Simulation summary

| crystal | space group | theory | result |
|---|---|---|---|
| orthorhombic AgInHfS₄ | Imma | r2SCAN | number of 3p electrons per sulfur atom in filled states 4.7; DOS-weighted average of E − E_VBM over occupied S 3p states -2.71 eV |
| tetragonal HfNi₂Ga₅ | I4/mmm | r2SCAN | number of 4p electrons per gallium atom in filled states 2.2; mean energy of the filled gallium 4p states measured from the Fermi level -4.42 eV |
| hexagonal Zr₂FeGa₃ | P6₃/mmc | r2SCAN | number of 4d electrons per zirconium atom in filled states 3.1; mean energy of the filled zirconium 4d states measured from the Fermi level -1.77 eV; number of 3d electrons per iron atom in filled states 6.7; mean energy of the filled iron 3d states measured from the Fermi level -2.63 eV; number of 4s electrons per gallium atom in filled states 1.0; mean energy of the filled gallium 4s states measured from the Fermi level -7.14 eV |
| Y6NiSb2 | P-62m | r²SCAN+rVV10 | number of 5p electrons per antimony atom in filled states 3.8; mean energy of the filled antimony 5p states measured from the Fermi level -3.19 eV |
| monoclinic Ce₅Ta₂O₁₂ | C2/m | r²SCAN+U | number of 2p electrons per oxygen atom in filled states 4.8; DOS-weighted average of E − E_VBM over occupied O 2p states -4.82 eV |
| orthorhombic Li₂Ag₂Cl₅ | Ima2 | r2SCAN | number of 4d electrons per silver atom in filled states 9.7; mean energy of the filled silver 4d states measured from the Fermi level -2.41 eV; number of 3p electrons per chlorine atom in filled states 5.6; mean energy of the filled chlorine 3p states measured from the Fermi level -2.37 eV |
| antifluorite Rb2O | Fm-3m | r²SCAN+rVV10 | number of 4p electrons per rubidium atom in filled states 6.0; DOS-weighted average of E − E_VBM over occupied Rb 4p states -11.06 eV; number of 2p electrons per oxygen atom in filled states 5.4; DOS-weighted average of E − E_VBM over occupied O 2p states -0.32 eV |
| orthorhombic Sr₂PdPtZn | Imm2 | r2SCAN | number of 4d electrons per palladium atom in filled states 9.6; mean energy of the filled palladium 4d states measured from the Fermi level -2.97 eV; number of 5d electrons per platinum atom in filled states 9.4; mean energy of the filled platinum 5d states measured from the Fermi level -3.02 eV; number of 3d electrons per zinc atom in filled states 10; mean energy of the filled zinc 3d states measured from the Fermi level -7.34 eV |